{"compound": "CaIrPd", "space_group": "Imma", "method": "r2SCAN+rVV10", "volume of the conventional unit cell [Å³]": 215.8, "number of formula units Z": 4}
{"compound": "CeCmO4", "space_group": "P4/mmm, #123", "method": "r2SCAN meta-GGA", "volume of the conventional unit cell (6 atoms) [Å³]": 79.38}
{"compound": "Ni6GeSi", "space_group": "P4/mmm, #123", "method": "DFT (PBEsol)", "conventional cell volume [Å³]": 85.32, "number of formula units Z": 1}
{"compound": "Lu2Mo4O15", "space_group": "P21/c, #14", "method": "HSE06 hybrid DFT", "unit cell volume (Z = 2) [Å³]": 662.3, "volume per atom [Å³]": 15.77}
{"compound": "BeH(BH4)", "space_group": "I212121, #24", "method": "r2SCAN meta-GGA", "conventional cell volume [Å³]": 242.5, "number of formula units Z": 4, "volume per atom [Å³]": 8.660}
{"compound": "FrKLuAgCl6", "space_group": "F-43m, #216", "method": "SCAN", "unit cell volume (Z = 4) [Å³]": 1169}
{"compound": "Sc4P3Se", "space_group": "I4/mmm", "method": "r2SCAN meta-GGA", "unit cell volume (Z = 2) [Å³]": 306.0, "volume per atom [Å³]": 19.12}
{"compound": "Rh2Si", "space_group": "Pnma", "method": "HSE06 hybrid DFT", "unit cell volume [Å³]": 155.0, "number of atoms in the cell": 12}
{"compound": "defect chalcopyrite cadmium thioaluminate", "space_group": "I-4, #82", "method": "r2SCAN meta-GGA", "cell volume V [Å³]": 318.5, "number of atoms in the cell": 14}
{"compound": "hcp tantalum metal", "method": "DFT (PBEsol)", "cell volume V (2 atoms) [Å³]": 36.24, "volume per atom [Å³]": 18.12}
{"compound": "SrPtZn", "space_group": "P63/mmc, #194", "method": "r2SCAN meta-GGA", "unit cell volume [Å³]": 141.9, "number of formula units Z": 2, "volume per atom [Å³]": 23.64}
{"compound": "CsKPtH2", "space_group": "R3m, #160", "method": "WC", "cell volume V (hexagonal axes) [Å³]": 411.5, "number of formula units Z": 3}
{"compound": "TaNbP2", "space_group": "Cm, #8", "method": "PET-OMat-S (machine-learned potential)", "cell volume [Å³]": 256.7, "number of atoms in the cell": 16, "volume per atom [Å³]": 16.05}
{"compound": "Ti3Ir2In3", "space_group": "P-62m, #189", "method": "DFT-LDA", "cell volume [Å³]": 135.2, "number of atoms in the cell": 8, "volume per atom [Å³]": 16.90}
{"compound": "RuNi3", "space_group": "Pmmn, #59", "method": "DFT (PBEsol)", "unit cell volume (8 atoms) [Å³]": 88.91, "volume per atom [Å³]": 11.11}
{"compound": "La3Si2C2", "space_group": "I4/mmm, #139", "method": "DFT (PBEsol)", "unit cell volume [Å³]": 289.8, "number of atoms in the cell": 14}